DFT results

* monoclinic F6OsTl2 in C2/m, no. 12: DFT-r2SCAN volume of the unit cell (Z = 2) 296.3 Å³
* rhombohedral InO3Sc in R32, no. 155: SevenNet-l3i5 (machine-learned potential) unit-cell volume (hexagonal axes, Z = 6) 378.8 Å³
* tetragonal Al5Co2Hf2Pd in P4/mbm, no. 127: DFT-r2SCAN unit cell volume (Z = 2) 302.4 Å³, volume per atom 15.12 Å³
* rhombohedral Bi2Te3 in R-3m, no. 166: PET-MAD-S 1.6+D3(BJ) (machine-learned potential) cell volume (hexagonal axes) 525.0 Å³, number of atoms in the cell 15
* rhombohedral As5BGa4 in R3m, no. 160: DFT-PBEsol conventional cell volume (hexagonal axes) 624.4 Å³, number of atoms in the cell 30
* tetragonal La2O6TiV in P4/mmm, no. 123: MACE-MPA-0 (machine-learned potential) unit-cell volume (10 atoms) 124.3 Å³
* In6P3As2Sb in P3m1: GFN1-xTB (tight binding) unit cell volume 337.9 Å³, number of formula units Z 1
* hexagonal GeInLa in P6_3/mmc, no. 194: PET-OMAD-S (machine-learned potential) unit cell volume 155.4 Å³, number of atoms in the cell 6
* orthorhombic AsLi2PSr2 in Pmc2_1, no. 26: DFT-PBEsol conventional cell volume (12 atoms) 261.7 Å³, volume per atom 21.81 Å³
* rhombohedral B2MgMn2O6 in R-3, no. 148: r2SCAN+U unit-cell volume (hexagonal axes, Z = 3) 323.4 Å³
* tetragonal Ag3AuTa4Zr4 in I4mm, no. 107: DFT-HSE06 cell volume (Z = 2) 461.4 Å³
* Rh2NiAl3 in P4/mmm: SevenNet-0 (machine-learned potential) conventional cell volume 78.63 Å³, number of formula units Z 1